Calculated properties

| Crystal | Space group | experimental value | Method | Result |
|---|---|---|---|---|
| Ta5Nb4Fe | P4/mmm | - | r²SCAN+SOC | magnetic anisotropy constant 1.58 MJ/m³; magnetic anisotropy energy 1.7 meV per magnetic atom |
| AlCu<sub>4</sub>Mn | #65 | - | r²SCAN+SOC | magnetic anisotropy constant 0.073 MJ/m³; magnetic anisotropy energy 0.034 meV per magnetic atom; magnetic anisotropy field 0.31 T; magnetic hardness parameter 0.51; bound on the energy product 71 kJ/m³; spin magnetisation 0.60 T |
| V5Fe | Cmmm | - | r²SCAN+SOC | magnetic anisotropy constant 0.076 MJ/m³; magnetic anisotropy energy 0.018 meV per magnetic atom |
| Co<sub>12</sub>Lu<sub>2</sub>P<sub>7</sub> | #174 | saturation moment per atom = 0.19 μB | r²SCAN+SOC | magnetic anisotropy constant 0.14 MJ/m³; magnetic anisotropy energy 0.035 meV per magnetic atom; magnetic anisotropy field 1.2 T; magnetic hardness parameter 1.38; bound on the energy product 18 kJ/m³; spin magnetisation 0.30 T |
| hcp palladium | #194 | - | r²SCAN+SOC | magnetic anisotropy constant -3.14 MJ/m³; magnetic anisotropy energy -0.29 meV per magnetic atom; spin magnetisation 0.35 T |
| Mn<sub>2</sub>YP<sub>2</sub> | #139 | - | r²SCAN+SOC | magnetic anisotropy constant 0.50 MJ/m³; magnetic anisotropy energy 0.13 meV per magnetic atom |